Simulation summary

HSE06 with spin–orbit coupling gives CdZnSn2As4 (space group I-4, #82) a thermoelectric power of the undoped crystal at 300 K with density-of-states scattering of -720 uV/K, a thermoelectric power of the undoped crystal at 600 K with density-of-states scattering of -337 uV/K and a thermoelectric power of the undoped crystal at 900 K with density-of-states scattering of -213 uV/K.

r²SCAN with spin–orbit coupling predicts that BaAg2SnSe3S (space group P1) (remark: The undoped crystal's own electrons and holes change the coefficient by 10 μV/K or more up to 10¹⁸ per cm³ at 600 K and up to 10¹⁹ at 900 K, and the second set's often at heavier doping and lower temperature too. Those values hang on the gap, and on giving electrons and holes the same relaxation time. r2SCAN usually makes a gap too narrow. HSE06 gives these bands a gap of 0.98 eV) has a thermoelectric power of the undoped crystal at 300 K with density-of-states scattering of -368 uV/K, a thermoelectric power of the undoped crystal at 600 K with density-of-states scattering of -187 uV/K and a thermoelectric power of the undoped crystal at 900 K with density-of-states scattering of -82 uV/K.

r²SCAN with spin–orbit coupling predicts that FeSi-type RuGe (remark: The undoped crystal's own electrons and holes change the coefficient by 10 μV/K or more up to 10²⁰ per cm³ at 300 K, up to 10²¹ at 600 K and up to 10²¹ at 900 K, and the second set's often at heavier doping and lower temperature too. Those values, of which some even have their sign reversed, hang on the gap, and on giving electrons and holes the same relaxation time. HSE06 gives these bands a gap of 0.52 eV) has a thermoelectric power of the undoped crystal at 300 K with density-of-states scattering of 108 uV/K, a thermoelectric power of the undoped crystal at 600 K with density-of-states scattering of 63 uV/K and a thermoelectric power of the undoped crystal at 900 K with density-of-states scattering of 59 uV/K.

HSE06 with spin–orbit coupling predicts that Te2Se (space group P63mc) has a thermoelectric power of the undoped crystal at 300 K with density-of-states scattering of -669 uV/K, a thermoelectric power of the undoped crystal at 600 K with density-of-states scattering of -327 uV/K and a thermoelectric power of the undoped crystal at 900 K with density-of-states scattering of -210 uV/K.

HSE06 with spin–orbit coupling predicts that BaSr3Ge2 (space group Pmc21, #26) has a thermoelectric power of the undoped crystal at 300 K with density-of-states scattering of -693 uV/K, a thermoelectric power of the undoped crystal at 600 K with density-of-states scattering of -407 uV/K and a thermoelectric power of the undoped crystal at 900 K with density-of-states scattering of -295 uV/K.

HSE06 with spin–orbit coupling predicts that Ag2HgSiS4 (space group I-42m, #121) has a thermoelectric power of the undoped crystal at 900 K with density-of-states scattering of -834 uV/K.

r²SCAN with spin–orbit coupling predicts that LuBiO4 (space group P2/c) (remark: The undoped crystal's own electrons and holes change the coefficient by 10 μV/K or more up to 10¹⁹ per cm³ at 900 K, and the second set's often at heavier doping and lower temperature too. Those values, of which some even have their sign reversed, hang on the gap, and on giving electrons and holes the same relaxation time. r2SCAN usually makes a gap too narrow. HSE06 gives these bands a gap of 2.06 eV) has a thermoelectric power of the undoped crystal at 600 K with density-of-states scattering of -743 uV/K and a thermoelectric power of the undoped crystal at 900 K with density-of-states scattering of -478 uV/K.

r²SCAN with spin–orbit coupling predicts that Ag2CdSnS4 (space group Pmn21) (remark: The undoped crystal's own electrons and holes change the coefficient by 10 μV/K or more up to 10¹⁹ per cm³ at 900 K, and the second set's often at heavier doping and lower temperature too. Those values hang on the gap, and on giving electrons and holes the same relaxation time. r2SCAN usually makes a gap too narrow. HSE06 gives these bands a gap of 1.41 eV) has a thermoelectric power of the undoped crystal at 600 K with density-of-states scattering of -623 uV/K and a thermoelectric power of the undoped crystal at 900 K with density-of-states scattering of -408 uV/K.

r²SCAN with spin–orbit coupling predicts that Rb4OBr2 (space group I4/mmm, #139) (remark: The undoped crystal's own electrons and holes change the coefficient by 10 μV/K or more up to 10¹⁹ per cm³ at 900 K, and the second set's often at heavier doping and lower temperature too. Those values hang on the gap, and on giving electrons and holes the same relaxation time. r2SCAN usually makes a gap too narrow. HSE06 gives these bands a gap of 1.70 eV) has a thermoelectric power of the undoped crystal at 600 K with density-of-states scattering of -751 uV/K and a thermoelectric power of the undoped crystal at 900 K with density-of-states scattering of -501 uV/K.

HSE06 with spin–orbit coupling gives MoO3 (space group Cmcm) a thermoelectric power of the undoped crystal at 600 K with density-of-states scattering of -928 uV/K and a thermoelectric power of the undoped crystal at 900 K with density-of-states scattering of -627 uV/K.

r²SCAN with spin–orbit coupling gives Sr2CaIn2As4 (space group C2/m, #12) (remark: The undoped crystal's own electrons and holes change the coefficient by 10 μV/K or more up to 10¹⁸ per cm³ at 600 K and up to 10¹⁹ at 900 K, and the second set's often at heavier doping and lower temperature too. Those values, of which some even have their sign reversed, hang on the gap, and on giving electrons and holes the same relaxation time. r2SCAN usually makes a gap too narrow. HSE06 gives these bands a gap of 0.73 eV) a thermoelectric power of the undoped crystal at 300 K with density-of-states scattering of -623 uV/K, a thermoelectric power of the undoped crystal at 600 K with density-of-states scattering of -314 uV/K and a thermoelectric power of the undoped crystal at 900 K with density-of-states scattering of -207 uV/K.

r²SCAN with spin–orbit coupling predicts that Ag2HgSiTeSe3 (space group Cm, #8) (remark: The undoped crystal's own electrons and holes change the coefficient by 10 μV/K or more up to 10¹⁹ per cm³ at 600 K and up to 10²⁰ at 900 K, and the second set's often at heavier doping and lower temperature too. Those values, of which some even have their sign reversed, hang on the gap, and on giving electrons and holes the same relaxation time. r2SCAN usually makes a gap too narrow. HSE06 gives these bands a gap of 0.81 eV) has a thermoelectric power of the undoped crystal at 300 K with density-of-states scattering of -512 uV/K, a thermoelectric power of the undoped crystal at 600 K with density-of-states scattering of -240 uV/K and a thermoelectric power of the undoped crystal at 900 K with density-of-states scattering of -157 uV/K.

HSE06 with spin–orbit coupling predicts that Ir4Si5 (space group P21/m, #11) has a thermoelectric power of the undoped crystal at 300 K with density-of-states scattering of -7 uV/K, a thermoelectric power of the undoped crystal at 600 K with density-of-states scattering of -17 uV/K and a thermoelectric power of the undoped crystal at 900 K with density-of-states scattering of -26 uV/K.

HSE06 with spin–orbit coupling predicts that CoSc7Br12 (space group R-3) (remark: The electrons are so heavy that they may hop rather than move in bands, which the calculation assumes) has a thermoelectric power of the undoped crystal at 300 K with density-of-states scattering of 636 uV/K, a thermoelectric power of the undoped crystal at 600 K with density-of-states scattering of 363 uV/K and a thermoelectric power of the undoped crystal at 900 K with density-of-states scattering of 278 uV/K.

HSE06 with spin–orbit coupling gives Sr2Sn (space group Pnma, #62) a thermoelectric power of the undoped crystal at 300 K with density-of-states scattering of -688 uV/K, a thermoelectric power of the undoped crystal at 600 K with density-of-states scattering of -382 uV/K and a thermoelectric power of the undoped crystal at 900 K with density-of-states scattering of -261 uV/K.

r²SCAN with spin–orbit coupling gives Cu2HgSiTeS3 (space group Cm, #8) (remark: The undoped crystal's own electrons and holes change the coefficient by 10 μV/K or more up to 10¹⁸ per cm³ at 600 K and up to 10¹⁹ at 900 K, and the second set's often at heavier doping and lower temperature too. Those values, of which some even have their sign reversed, hang on the gap, and on giving electrons and holes the same relaxation time. r2SCAN usually makes a gap too narrow. HSE06 gives these bands a gap of 1.21 eV) a thermoelectric power of the undoped crystal at 300 K with density-of-states scattering of -841 uV/K, a thermoelectric power of the undoped crystal at 600 K with density-of-states scattering of -422 uV/K and a thermoelectric power of the undoped crystal at 900 K with density-of-states scattering of -288 uV/K.